Computed values

When a-SiSrOx (Si:Sr = 92:8) is calculated with DFT-r2SCAN (remark: a learned potential made the glass), the formation energy is -2.938 eV/atom.